r2SCAN+U+rVV10 run on monoclinic Cl₂Co₅O₁₂Te₄ (C2/c, No. 15) finished: average Bader charge of Co = 1.43 e, average Bader charge of Te = 2.34 e, average Bader charge of Cl = -0.72 e, average Bader charge of O = -1.25 e
DFT (r2SCAN) run on orthorhombic B₄Ta₂Zr (Immm, No. 71) finished: average Bader charge of Zr = 1.67 e, average Bader charge of Ta = 1.16 e, average Bader charge of B = -1.00 e
DFT (r2SCAN) run on MgCo6As3P (Amm2) finished: average Bader charge of Mg = 1.67 e, average Bader charge of Co = 0.11 e, average Bader charge of As = -0.55 e, average Bader charge of P = -0.69 e
DFT (r2SCAN) run on orthorhombic Ag₅Ba₂Ga₅ (Amm2, No. 38) finished: average Bader charge of Ba = 1.26 e, average Bader charge of Ag = -0.48 e, average Bader charge of Ga = -0.02 e
DFT (r2SCAN) run on rhombohedral Co₃Hf₂Sn₂ (R3m, No. 160) finished: average Bader charge of Hf = 1.49 e, average Bader charge of Co = -0.83 e, average Bader charge of Sn = -0.25 e
DFT (r2SCAN) run on orthorhombic CdTiO₃ (cadmium metatitanate) (Pna2₁, No. 33) finished: average Bader charge of Cd = 1.36 e, average Bader charge of Ti = 2.35 e, average Bader charge of O = -1.24 e
DFT (r2SCAN) run on tetragonal LaPRu₂Sn (P4/nmm, No. 129) finished: average Bader charge of La = 1.54 e, average Bader charge of Ru = -0.56 e, average Bader charge of Sn = 0.13 e, average Bader charge of P = -0.54 e
DFT (r2SCAN) run on orthorhombic In₂IrSc (Cmcm, No. 63) finished: average Bader charge of Sc = 1.60 e, average Bader charge of Ir = -1.79 e, average Bader charge of In = 0.10 e
r2SCAN+rVV10 run on trigonal ZnIn₂Se₄ (zinc indium selenide) (P3m1, No. 156) finished: average Bader charge of Zn = 0.82 e, average Bader charge of In = 1.17 e, average Bader charge of Se = -0.79 e
DFT (r2SCAN) run on Mg2Rh3Ga2 (C2/m) finished: average Bader charge of Mg = 1.59 e, average Bader charge of Rh = -1.28 e, average Bader charge of Ga = 0.33 e
DFT (r2SCAN) run on monoclinic FMoO₄Tm (P2₁/c, No. 14) finished: average Bader charge of Tm = 2.33 e, average Bader charge of Mo = 2.78 e, average Bader charge of O = -1.08 e, average Bader charge of F = -0.80 e
r2SCAN+U run on YUCl6 (R-3) finished: average Bader charge of Y = 2.21 e, average Bader charge of U = 2.18 e, average Bader charge of Cl = -0.73 e
DFT (r2SCAN) run on NiAsP (P213) finished: average Bader charge of Ni = 0.14 e, average Bader charge of As = 0.06 e, average Bader charge of P = -0.20 e
DFT (r2SCAN) run on monoclinic BiGa₂InS₆ (C2/c, No. 15) finished: average Bader charge of Bi = 1.42 e, average Bader charge of In = 1.48 e, average Bader charge of Ga = 1.35 e, average Bader charge of S = -0.93 e
DFT (r2SCAN) run on monoclinic NbO(PO4) (P21/c) finished: average Bader charge of Nb = 3.01 e, average Bader charge of P = 3.93 e, average Bader charge of O = -1.39 e
DFT (r2SCAN) run on rhombohedral MoO₆Te (R3̄, No. 148) finished: average Bader charge of Mo = 2.98 e, average Bader charge of Te = 3.59 e, average Bader charge of O = -1.10 e